Calculated properties

Formula; Symmetry; System; Theory; Remark; Result
FeMn3O14Sr6; Amm2; -; r2SCAN+U; -; magnetic moment on the iron atom 3.45 μB
CsKBeH4; Cmcm; -; DFT (r2SCAN); -; "electron DOS mass mde 1.3 m0; effective density of states for electrons at T = 300 K 3.6e+19 per cm³; energy separation between the two lowest conduction bands 0.46 eV; hole eff. mass 1.5 m0; hole DOS effective mass 1.8 m0; effective DOS Nv (T = 300 K) 5.9e+19 per cm³"
AlGaSb2; I-42d; Vac_Ga center; hybrid DFT (HSE06); -; "charge-state transition level (2−/1−) referenced to the VBM 0.52 eV; charge-state transition level (2−/1−) under the CBM 0.90 eV; charge-state transition level (3−/2−) referenced to the VBM 0.89 eV; charge-state transition level (3−/2−) under the CBM 0.52 eV"
WC-type niobium mononitride; P-6m2; uniaxially strained by -3% along [11-20]; DFT-LDA; -; "electronic DOS in a window of about ±0.2 eV centered on the Fermi energy 0.112 states/eV per atom; strain-induced change in total energy 17.49 meV per atom; stress along the uniaxial loading direction (positive for tension) -18.18 GPa"
PrO (praseodymium(II) oxide); Fm-3m; -; DFT (r2SCAN); -; B0 143 GPa
Cl9Cu2K3Mg; P-3m1; -; r2SCAN shifted to the HSE06 gap; -; "static index of refraction (electronic only) 2.77; ε_inf 7.68; refractive index at 589 nm 0.72; birefringence in the long-wavelength limit 0.604; birefringence value (Δn) at λ = 589 nm 1.202; photon energy hν at the 1 per micron onset of direct absorption 1.07 eV"
Ga15O32SbZn8; R-3m; -; r2SCANh; -; formation energy -1.96 eV/atom
InSe3Si; P-31m; negative charge carriers (e⁻); r2SCAN + spin-orbit coupling; -; "largest ratio of power factor to scattering time at 300 K 6.7 ×10¹⁰ W/(m K² s); largest ratio of power factor to scattering time at 600 K 22 ×10¹⁰ W/(m K² s); largest ratio of power factor to scattering time at 900 K 38 ×10¹⁰ W/(m K² s)"
a-Ti0.65Pb0.19Nb0.16Ox; -; -; r2SCAN with HSE06's shift; a learned potential made the glass; "calculated optical band gap Eg from the Tauc plot 3.742 eV; refractive index at 633 nm 2.389"
fcc Al(110)/tetragonal CuAlSe2(110) interface; -; -; r2SCAN+rVV10; -; "minimum distance across the interface d_min 2.42 Å; dipole potential step across the interface -0.969 eV"
rock-salt indium(III) arsenide; -; neutral Vac_In center, supercell of 32 atoms; DFT (r2SCAN); -; "average outward displacement of the defect's nearest neighbors 0.151 Å; greatest distance moved by any host atom 0.151 Å"
AgAl3As2Se2; P-4m2; -; DFT (r2SCAN); -; "maximum Pockels coefficient r_max 1.36 pm/V; maximum electro-optic figure of merit n³r 25.6 pm/V; highest n³r normalized by the relative permittivity in the field direction 2.75 pm/V"
Cl8K3Na5; R-3m; -; r2SCAN+rVV10; -; "in-plane (ab) hole effective mass 3.9 m0; effective mass of holes in the c direction 3.5 m0"
(001) Ca2Fe7O11 surface; C2/m; outermost layer O, subsurface Fe, from the bulk band edges; DFT (r2SCAN); -; E_vac − E_CBM 4.58 eV
BiFeLa3; R3m; ε_biax = +2% in the (0001) plane; HSE12s+SOC; -; "electronic DOS in a window of about ±0.2 eV centered on the Fermi energy 0.670 states/eV per atom; strain-induced change in total energy 7.788 meV per atom; average in-plane stress (tensile positive) 1.929 GPa"
C2SiTi; R3m; -; DFT (PBEsol); -; "hole effective mass mh* harmonically averaged over directions 1.358 m0; Hill shear modulus 63.90 GPa; VRH Young's modulus 172.3 GPa; elastic tensor component C11 349.8 GPa; elastic tensor component C12 113.7 GPa"
Bi3O6Y; C2; -; DFT (r2SCAN); -; volume 17.0 Å^3/atom
Ag9In2Sr3; Immm; -; DFT (r2SCAN); -; "interband ε2 at 3 eV 4.0; interband ε2 at 5 eV 3.6"
BiCuTe; Pmn21; -; r2SCAN+rVV10; -; volume 25.0 Å^3/atom
a-InSiOx (In:Si = 92:8); -; -; r2SCAN+rVV10; "a learned potential made the glass; this method failed its lab check; its conductivities tend to be low"; "Allen–Feldman thermal conductivity κAF at T = 100 K 0.424 W m-1 K-1; Allen–Feldman thermal conductivity κAF at T = 150 K 0.551 W m-1 K-1; Allen–Feldman thermal conductivity κAF at T = 200 K 0.637 W m-1 K-1; Allen–Feldman thermal conductivity κAF at T = 250 K 0.695 W m-1 K-1; Allen–Feldman thermal conductivity κAF at T = 400 K 0.782 W m-1 K-1; Allen–Feldman thermal conductivity κAF at T = 500 K 0.808 W m-1 K-1"
Cr2MnO8Ru; Cmmm; -; r2SCAN+U; -; "d ln μ/d ln V of the magnetic moment μ 1.16; K 226 GPa"
LaNiPuS4; P21/m; -; DFT (r2SCAN); -; calculated band gap including spin-orbit coupling 0.00 eV
(10-11) D019 Ni3Sn surface; -; outermost layer 2 Ni, subsurface NiSn; DFT (r2SCAN); -; scalar surface stress ½ Tr f (positive if tensile) 1.3 N/m
SbSe3Si; R-3; -; r2SCAN+rVV10; -; volume 26.4 Å^3/atom